Calculated properties

| formula | symmetry | theory | result |
|---|---|---|---|
| NiFe2O4 | Imma, orthorhombic | r²SCAN | spin-spiral energy gain over the lowest collinear state 7.8 meV per magnetic atom; twist rate of the spin spiral 169 ° per nm; modulation period of the spiral spin structure 21 Å; deviation from collinearity of the nearest mutually rotated spins in the spin spiral 49 degrees |
| CuFeRh2O5 | P-6m2, hexagonal | r2SCAN+U | spin-spiral energy gain over the lowest collinear state 19.3 meV per magnetic atom; twist rate of the spin spiral 753 ° per nm |